Calculated properties

Calculations on ilmenite-type CaSnO3 with DFT-r2SCAN yield a net magnetization of 0.00 μ_B/atom. With r2SCAN+U, we obtain for BaCo2SbF8 (P-1, triclinic) a net magnetization of 0.42 μ_B/atom. With HSE12s, we obtain for Co2B (I4/mcm, tetragonal) (remark: doubtful: the cell isn't fully relaxed) a net magnetization of 1.25 μ_B/atom. Experimentally, it has a saturation moment per atom of 0.507 μB (Al2Cu type, bulk magnetic measurements). Calculations on Re4Fe2PtCo3 (P4mm, tetragonal) with r2SCAN+SOC yield a net magnetization of 0.96 μ_B/atom. Calculations on Mg7NiMo16O32 (C2, monoclinic) with r2SCAN+U yield a net magnetization of 0.04 μ_B/atom. With DFT-r2SCAN, we obtain for Cs4GaAlBi4 (P21/m, monoclinic) a net magnetization of 0.00 μ_B/atom. With DFT-r2SCAN, we obtain for SrTh3Al8 (Pmmn) a net magnetization of 0.00 μ_B/atom. Calculations on TeI2 (P42/mnm, tetragonal) with DFT-r2SCAN yield a net magnetization of 0.00 μ_B/atom. Calculations on CrCo4Ni (P4/mmm, tetragonal) with DFT-r2SCAN yield a net magnetization of 1.25 μ_B/atom. With r2SCAN+U+rVV10, we obtain for RbAgMoBr6 (C2/c, monoclinic) a net magnetization of 0.00 μ_B/atom. With DFT-r2SCAN, we obtain for Cs3NaOs2O8 (P-3m1, trigonal) a net magnetization of 0.00 μ_B/atom. Calculations on Zr2CN (P4/mmm, tetragonal) with DFT-r2SCAN yield a net magnetization of 0.00 μ_B/atom. Calculations on BaAgMgCl6 (C2) with r2SCAN+rVV10 yield a net magnetization of 0.00 μ_B/atom. With DFT-r2SCAN, we obtain for Sr2Cu(BO3)2 (C2/m) a net magnetization of 0.00 μ_B/atom. With DFT-r2SCAN, we obtain for CrB2 (P63/mmc, hexagonal) a net magnetization of 0.00 μ_B/atom. Calculations on ZrCrAs (Pnma, orthorhombic) (at the lattice parameters of ZrCrP) with DFT (LDA) yield a net magnetization of 0.00 μ_B/atom. With DFT (LDA), we obtain for Fe2IrZn (P4/mmm, tetragonal) a net magnetization of 1.48 μ_B/atom. With DFT-r2SCAN, we obtain for TiNb3V (P21/m, monoclinic) a net magnetization of 0.00 μ_B/atom. With DFT-r2SCAN, we obtain for Na2PbNpO6 (P21/c, monoclinic) a net magnetization of 0.00 μ_B/atom. Calculations on BaTe4 (P21/c, monoclinic) with DFT-r2SCAN yield a net magnetization of 0.00 μ_B/atom. With DFT-r2SCAN, we obtain for Cs3Re2SF10 (I4/mmm, tetragonal) a net magnetization of 0.00 μ_B/atom. Calculations on MgMo2O4 (Fd-3m, cubic) with DFT-HSE06 yield a net magnetization of 0.00 μ_B/atom. Calculations on Nb2V3As2 (C2/m, monoclinic) with DFT-r2SCAN yield a net magnetization of 0.06 μ_B/atom. Calculations on K2ReI2Br4 (C2/m) with r2SCAN+rVV10 yield a net magnetization of 0.00 μ_B/atom. Calculations on TaNbFe4Pt2 (P4/mmm, tetragonal) (SL with (m, n) = (1, 1)) with MGGAC yield a net magnetization of 0.72 μ_B/atom. With DFT-PBEsol, we obtain for Pu2Ir (P-62m) a net magnetization of 3.71 μ_B/atom. With r2SCAN+rVV10, we obtain for La6CoBr10 (P-1, triclinic) a net magnetization of 0.00 μ_B/atom. With DFT-r2SCAN, we obtain for Ag4(SO4)Te (P213, cubic) a net magnetization of 0.00 μ_B/atom. Calculations on TiSnSi (P21, monoclinic) with DFT-r2SCAN yield a net magnetization of 0.00 μ_B/atom. With DFT-HSE06, we obtain for Pb2TeS (R-3m, rhombohedral) a net magnetization of 0.00 μ_B/atom. Calculations on Co3Ni (R-3m) (-1.5% biaxial strain in the (0001) plane) with DFT (LDA) yield a net magnetization of 1.29 μ_B/atom. Calculations on Zr5Ge2Te2 (Cmce, orthorhombic) with DFT-r2SCAN yield a net magnetization of 0.00 μ_B/atom.